Calculated properties

| compound | symmetry | theory | remark | result |
|---|---|---|---|---|
| Mo₃Rh₂Cu₃ | No. 115 | r2SCAN | - | density 10.36 g/cm³; mean distance to the nearest neighbour 2.653 Å; lattice constant a 3.848 Å; lattice constant c 7.410 Å; mean distance from the Rh site to its 12 nearest neighbours 2.688 Å |
| C₁₀H₁₄B₂Cl₄N₂O₄Pd | No. 2 | r2SCAN+rVV10 | - | quadrupole coupling size (B) 2.91 MHz; highest NQR line (B) 1.46 MHz |
| F-43m GaN(100) on Ia-3 Lu2O3(100) | - | r2SCAN+rVV10 | - | work of separation 2.95 J/m²; shortest distance across 1.82 Å; interface dipole 1.79 eV |
| GaB₃N₃As | No. 156 | HSE12s | doubtful | computed smallest direct gap 0.555 eV |